Zn2Ni3Sr (No. 191)
functional: r2SCAN
unit-cell volume (18 atoms): 276.8 Å³

SnPd2Ca (No. 59)
functional: PBEsol
cell volume V (8 atoms): 164.6 Å³
volume per atom: 20.58 Å³

Sc2MgTiB4N2 (P2/m)
functional: r2SCAN
unit-cell volume: 200.0 Å³
number of atoms in the cell: 20

ZnGePSb (No. 25)
functional: PET-MAD-S 1.6 (machine-learned potential)
conventional cell volume (Z = 1): 96.00 Å³

Sn4AlAg3La2 (No. 115)
functional: LDA
conventional cell volume: 230.9 Å³
number of atoms in the cell: 10

ZrHgS3 (No. 167)
functional: MACE-MPA-0 (machine-learned potential)
conventional cell volume (hexagonal axes): 703.2 Å³
number of formula units Z: 6

Co (Fm-3m)
functional: PBE+D2
volume of the unit cell: 41.76 Å³
number of atoms in the cell: 4

rock-salt columbium carbide (No. 225)
functional: mBEEF
volume of the conventional unit cell (8 atoms): 88.42 Å³

AlNiLi (No. 43)
functional: r2SCAN
conventional cell volume: 288.2 Å³
number of formula units Z: 8
volume per atom: 12.01 Å³

cesium metaniobate (CsNbO3) (No. 99)
functional: TPSSh
unit cell volume: 90.83 Å³
number of atoms in the cell: 5
volume per atom: 18.17 Å³

YSc2N3 (No. 164)
functional: PBEsol
conventional cell volume: 73.23 Å³
number of formula units Z: 1
volume per atom: 12.20 Å³

Hf3Li5Se8 (No. 212)
functional: r2SCAN+rVV10
conventional cell volume: 1273 Å³
number of formula units Z: 4